Simulation summary

Compound  Symmetry  Method  Remark  Result
tetragonal Sr8Rh3IrO16 (strontium rhodium iridium oxide)  I-4, #82  r2SCAN  -  magnetic moment 4.00 μB per formula unit
trigonal BaMoPO6  P312, #149  PBEsol+U+SOC  not the ground state  total spin moment per formula unit 0.99 μB